Simulation summary

Task: estimate the r2SCAN+rVV10 result for MgIn3As3Te (C2/m).
Answer: volume of the conventional unit cell (Z = 8) 1876 Å³ and volume per atom 29.31 Å³

Q: What does r2SCAN give for the Ti-Pt-Ni-Zn compound TiPtNiZn (I-4m2)?
A: The volume of the unit cell is 108.5 Å³ and the number of formula units Z is 2.

Task: estimate the PET-OMat-S (machine-learned potential) result for Y3Sc3InN7 (R3m).
Answer: unit cell volume (hexagonal axes, Z = 3) 549.9 Å³ and volume per atom 13.09 Å³

Q: What does rev-vdW-DF2 give for MoSeTe (P3m1)?
A: The cell volume is 68.36 Å³ and the number of formula units Z is 1.

Q: What does r2SCAN+rVV10 give for boron thiophosphate (I222)?
A: The unit cell volume (12 atoms) is 260.4 Å³.

Q: What does SCAN+rVV10 give for YFe2O6 (P-31m)?
A: The unit cell volume (9 atoms) is 98.11 Å³.

Task: estimate the PBEsol result for the iron platinum silicide FePt7Si2 (I4/mmm).
Answer: unit cell volume (Z = 2) 298.9 Å³

Task: estimate the vdW-DF-cx result for TlInAl2Po4 (I422).
Answer: cell volume V (16 atoms) 518.1 Å³

Task: estimate the r2SCAN result for the sodium lanthanum hafnium oxide NaLaHf2O6 (Fm-3m).
Answer: unit cell volume (Z = 4) 541.6 Å³

Task: estimate the r2SCAN result for CuGa2SeS3 (P1).
Answer: unit-cell volume 148.6 Å³ and number of formula units Z 1

Q: What does r2SCAN give for Pb2SSe (P2/m)?
A: The unit-cell volume is 336.4 Å³ and the number of formula units Z is 3.

Task: estimate the r2SCAN+rVV10 result for Cs2S2 (Immm).
Answer: volume of the unit cell (8 atoms) 331.7 Å³

Task: estimate the HSE06 result for the yttrium platinum telluride Y2PtTe (R3m).
Answer: unit cell volume (hexagonal axes) 327.6 Å³ and number of formula units Z 3

Task: estimate the r2SCAN result for K2HgGeSe4 (I-42m).
Answer: unit cell volume (Z = 2) 448.2 Å³

Q: What does PBEsol give for the Pd-Au-Bi compound Pd5AuBi4 (Immm)?
A: The volume of the conventional unit cell (Z = 2) is 414.3 Å³ and the volume per atom is 20.71 Å³.

Task: estimate the PBE result for niobium.
Answer: conventional cell volume (2 atoms) 36.14 Å³

Q: What does r2SCAN+U give for the silver neptunium oxide Ag2NpO4 (C2/m)?
A: The unit cell volume is 208.2 Å³ and the number of formula units Z is 2.

Task: estimate the r2SCAN result for the Pt-Zn-Ni compound PtZn7Ni (Fmm2).
Answer: unit-cell volume (Z = 4) 486.5 Å³ and volume per atom 13.51 Å³

Task: estimate the optB88-vdW result for the yttrium platinum nickel boride YPt2NiB (P4/mmm).
Answer: unit cell volume (Z = 1) 76.69 Å³

Q: What does revPBE give for Sn2GePb (I2_12_12_1)?
A: The volume of the conventional unit cell (16 atoms) is 585.7 Å³.

Q: What does HSE06 give for LaInF6 (Fm-3m)?
A: The unit cell volume is 684.4 Å³, the number of atoms in the cell is 32 and the volume per atom is 21.39 Å³.

Task: estimate the r2SCAN+D3(BJ) result for the zirconium tin oxide ZrSnO4 (I4_1/a).
Answer: unit cell volume (Z = 4) 272.6 Å³

Task: estimate the PBEsol result for the Ba-Ga-Bi compound Ba5Ga2Bi5 (C2/m).
Answer: unit cell volume 865.7 Å³ and number of formula units Z 2

Task: estimate the Vashishta (force field) result for indium phosphide.
Answer: unit cell volume (Z = 4) 202.1 Å³ and volume per atom 25.26 Å³